Ba<sub>5</sub>Mn<sub>3</sub>O<sub>12</sub>Cl apatite
functional: r2SCAN+U shifted to the HSE06 gap
refractive index at 589 nm (across c): 1.97
refractive index at 589 nm (along c): 1.98

As in place of Si at the interface of TiSi(010) on Si(110), 1.59×10¹⁴ per cm²
functional: HSE06
remark: an idealized interface; the same calculation in r2SCAN failed its lab check
electron barrier: 0.46 eV
hole barrier: 0.69 eV

CoPdCu<sub>2</sub>N [P4/mmm, No. 123], ε<sub>biax</sub> = -4.5% in the (001) plane
functional: r²SCAN
largest spin moment on one atom: 1.726 μB

crystalline W<sub>3</sub>TaC<sub>4</sub>/amorphous ZrO<sub>2</sub>, interfacial oxygen 4.5 nm⁻²
functional: r²SCAN
remark: a learned potential made the glass; this method failed its lab check
effective work function: 4.019 eV

La<sub>3</sub>(TeO<sub>6</sub>)(BO<sub>3</sub>) [P6<sub>3</sub>, No. 173], electrons as charge carriers
functional: HSE06 + spin-orbit coupling
Seebeck coefficient at 600 K (doping 1e+18 per cm³): -587 μV/K
Seebeck coefficient at 600 K (doping 1e+19 per cm³): -390 μV/K
Seebeck coefficient at 600 K (doping 1e+20 per cm³): -202 μV/K
Seebeck coefficient at 600 K (doping 1e+21 per cm³): -57 μV/K

Cs2Te2 [Pbam]
functional: r2SCAN+rVV10
bulk modulus: 16 GPa

CaMg14Si [Amm2]
functional: r²SCAN
permittivity at 633 nm (ε1): -28
permittivity at 633 nm (ε2): 14

Ti2ReB2 [P4/mbm], holes
functional: r2SCAN + spin-orbit coupling
remark: The undoped crystal's own electrons and holes change the coefficient by 10 μV/K or more up to 10²¹ per cm³ at 300 K, up to 10²¹ at 600 K and up to 10²¹ at 900 K, and the second set's often at heavier doping and lower temperature too. Those values hang on the overlap, and on giving electrons and holes the same relaxation time. r2SCAN can close a real gap. HSE06 gives these bands no gap
Seebeck coefficient at 300 K (doping 1e+18 per cm³): 3 μV/K
Seebeck coefficient at 300 K (doping 1e+19 per cm³): 3 μV/K
Seebeck coefficient at 300 K (doping 1e+20 per cm³): 3 μV/K
Seebeck coefficient at 300 K (doping 1e+21 per cm³): 5 μV/K

SrInP [Pnma, No. 62]
functional: r2SCAN+rVV10
interband ε2 (3 eV): 14
interband ε2 (5 eV): 7.8

Nb<sub>2</sub>RuTe<sub>4</sub> [C2/m, No. 12]
functional: r²SCAN
shear modulus: 48.7 GPa
Young's modulus: 124 GPa
Poisson ratio: 0.27
density: 8.18 g/cm³
hydrostatic bulk modulus: 87.8 GPa
universal anisotropy index: 0.77

melt-quenched amorphous Zn<sub>35.1</sub>Sn<sub>9.9</sub>O<sub>55</sub>
functional: r2SCAN+rVV10
remark: a learned potential made the glass
density: 6.00 g/cm³

Tl<sub>2</sub>TbBiSe<sub>4</sub> [P2/m, No. 10]
functional: HSE06
remark: 4f levels left out
computed least direct gap: 1.57 eV